Task: estimate the PBEsol+DMFT result for ScRhPt2 [P4/mmm, no. 123] (-2% uniaxial strain along [100]).
Answer: largest paramagnetic-state d-shell local moment at long times 0.116 Bohr magnetons, largest instantaneous d-shell moment m_inst 1.215 Bohr magnetons and quasiparticle mass enhancement 1.075

Task: estimate the PBEsol+DMFT result for RhSn2 [I4/mcm, no. 140].
Answer: largest paramagnetic-state d-shell local moment at long times 0.052 Bohr magnetons, largest instantaneous d-shell moment m_inst 1.156 Bohr magnetons and quasiparticle mass enhancement 1.060